Simulation summary

When ordered Sn₁.₅Ge₀.₅C (space group P6₃mc) is calculated with PET-OMAD-S (machine-learned potential), the conventional cell volume is 233.0 Å³ and the number of atoms in the cell is 12.